DFT results

We ran DFT-LDA on VPt3Se8 (space group P-3m1) (remark: another spin order may be lower) and found that its total spin moment is 1.60 μB per formula unit.
When NiGa2S2Se2 (space group C2) is calculated with GGA-PBE (remark: another spin order may be lower), the total spin moment is 1.97 μB per formula unit.
We ran r²SCAN on NaBiTe2 (space group Fd-3m) and found that its total spin moment is 0.00 μB per formula unit.
When MnHgS2 (space group P3m1) is calculated with HSE (remark: another spin order may be lower), the total spin moment is 5.0 μB per formula unit.
We ran r2SCAN+rVV10 on Mn3Se2S4 (space group P3m1) and found that its total spin moment is 9.0 μB per formula unit.
We ran r²SCAN on Bi2Po (space group P-3m1) and found that its total spin moment is 0.00 μB per formula unit.
When Li4Ba3As4 (space group Immm) is calculated with HSEsol, the total spin moment is 0.00 μB per formula unit.
When LiNiTi(PO4)2 (space group P21/m) is calculated with r2SCAN+U, the total spin moment is 0.00 μB per formula unit.
When PbCuF4 (space group R-3) is calculated with GGA-PBE, the total spin moment is 1.00 μB per formula unit.
We ran r²SCAN on Pb4AlRuTa2O12 (space group I4/mmm) (remark: another spin order may be lower) and found that its total spin moment is 1.0 μB per formula unit.
When Lu6Al2C (space group Fm-3m) is calculated with r2SCAN+rVV10, the total spin moment is 0.00 μB per formula unit.
When Ni2Pd4Pt3 (space group I4mm) is calculated with r²SCAN, the total spin moment is 4.47 μB per formula unit.
When CsKSi2 (space group C2/c) is calculated with r²SCAN, the total spin moment is 0.00 μB per formula unit.
We ran r²SCAN on FeBeSi (space group I4mm) and found that its total spin moment is 0.00 μB per formula unit.
When TiSi31C32 (space group P-43m) is calculated with r2SCAN+rVV10, the total spin moment is 0.00 μB per formula unit.
When SmTiNi (space group P4/nmm) is calculated with r²SCAN (remark: 4f moments left out), the total spin moment is 0.00 μB per formula unit.
When HgCdO2 (space group C2/m) is calculated with HSE06+D3, the total spin moment is 0.00 μB per formula unit.
We ran AM05 on Ni4Ag (space group R-3m) (remark: another spin order may be lower) and found that its total spin moment is 2.30 μB per formula unit.
When BaMnPoO6 (space group P312) is calculated with r²SCAN, the total spin moment is 0.00 μB per formula unit.
When CrVAsO6 (space group C2) is calculated with r²SCAN, the total spin moment is 0.00 μB per formula unit.
We ran r²SCAN on CsCl-type YbAg and found that its total spin moment is 0.00 μB per formula unit.
We ran DFT-LDA on TaZr3Co4 (space group Pmmm) and found that its total spin moment is 0.00 μB per formula unit.
When Cd3MnS2Se2 (space group R-3m) is calculated with r²SCAN (remark: another spin order may be lower), the total spin moment is 4.97 μB per formula unit.
We ran r2SCAN+U on NiFe3O5F (space group Pna21) and found that its total spin moment is 3.0 μB per formula unit.